Simulation summary

r²SCAN gives BaCo$_{2}$Ge$_{2}$ (I4/mmm) a unit cell volume (10 atoms) of 201.8 Å³. GGA-PBEsol gives ScPt$_{2}$Zn (P4/mmm) a unit cell volume of 62.36 Å³ and a number of atoms in the cell of 4. HSE06+D3 predicts that GeAsSe (Pnna) has a unit cell volume (Z = 8) of 576.7 Å³. mBEEF gives RbI$_{2}$ (I4/mmm) a unit cell volume of 634.5 Å³, a number of formula units Z of 4 and a volume per atom of 52.88 Å³. r²SCAN gives PdCuAg (I4mm) a unit cell volume of 87.12 Å³, a number of atoms in the cell of 6 and a volume per atom of 14.52 Å³. r²SCAN gives Ti$_{2}$InN (P6$_{3}$/mmc) a unit cell volume of 114.4 Å³, a number of formula units Z of 2 and a volume per atom of 14.30 Å³. GGA-PBEsol predicts that rock-salt LaSe (Fm-3m) has a unit cell volume of 218.1 Å³ and a number of atoms in the cell of 8. GGA-PBEsol gives chalcopyrite CuAlS$_{2}$ a unit cell volume of 288.8 Å³ and a number of atoms in the cell of 16.